Calculated properties

Compound, Symmetry, Functional, Result
Zr4InC2Te, P-6m2, r2SCAN, states at the Fermi level per eV per atom of its element (Zr 4d) 0.29; states at the Fermi level per eV per atom of its element (In 5s) 0.023; states at the Fermi level per eV per atom of its element (In 5p) 0.12; states at the Fermi level per eV per atom of its element (C 2p) 0.027; states at the Fermi level per eV per atom of its element (Te 5s) 0.002; states at the Fermi level per eV per atom of its element (Te 5p) 0.076
TiPdSi, #11, r2SCAN, states at the Fermi level per eV per atom of its element (Ti 3d) 0.83; states at the Fermi level per eV per atom of its element (Pd 4d) 0.13; states at the Fermi level per eV per atom of its element (Si 3p) 0.092
TiRhIr4, Cmmm, r2SCAN, states at the Fermi level per eV per atom of its element (Ti 3d) 0.54; states at the Fermi level per eV per atom of its element (Rh 4d) 0.59; states at the Fermi level per eV per atom of its element (Ir 5d) 0.92
CoSi4, P3121, r2SCAN, states at the Fermi level per eV per atom of its element (Co 3d) 0.31; states at the Fermi level per eV per atom of its element (Si 3p) 0.20
Ta2Co2Rh, P4/mbm, r2SCAN, states at the Fermi level per eV per atom of its element (Ta 5d) 0.63; states at the Fermi level per eV per atom of its element (Co 3d) 0.73; states at the Fermi level per eV per atom of its element (Rh 4d) 0.48
CaPd4Ge2, #136, r2SCAN, states at the Fermi level per eV per atom of its element (Ca 3d) 0.38; states at the Fermi level per eV per atom of its element (Pd 4d) 0.36; states at the Fermi level per eV per atom of its element (Ge 4s) 0.079; states at the Fermi level per eV per atom of its element (Ge 4p) 0.66
Mg2Co3Si, #194, r2SCAN, states at the Fermi level per eV per atom of its element (Co 3d) 1.00; states at the Fermi level per eV per atom of its element (Si 3p) 0.34
ZrZnAl2, P4/mmm, r2SCAN, states at the Fermi level per eV per atom of its element (Zr 4d) 0.53; states at the Fermi level per eV per atom of its element (Zn 3d) 0.010; states at the Fermi level per eV per atom of its element (Al 3p) 0.13
DyFe5P3, Pnma, r2SCAN, states at the Fermi level per eV per atom of its element (Dy 5d) 0.28; states at the Fermi level per eV per atom of its element (Fe 3d) 0.63; states at the Fermi level per eV per atom of its element (P 3p) 0.15
HgH2F3, #11, r2SCAN+rVV10, states at the Fermi level per eV per atom of its element (Hg 5d) 0.011; states at the Fermi level per eV per atom of its element (H 1s) 0.001; states at the Fermi level per eV per atom of its element (F 2p) 0.009
CaY2, I4/mmm, r2SCAN, states at the Fermi level per eV per atom of its element (Ca 3d) 0.43; states at the Fermi level per eV per atom of its element (Y 4d) 1.00
Co4AlGe3, #146, r2SCAN, states at the Fermi level per eV per atom of its element (Co 3d) 0.22; states at the Fermi level per eV per atom of its element (Al 3p) 0.11; states at the Fermi level per eV per atom of its element (Ge 4s) 0.034; states at the Fermi level per eV per atom of its element (Ge 4p) 0.14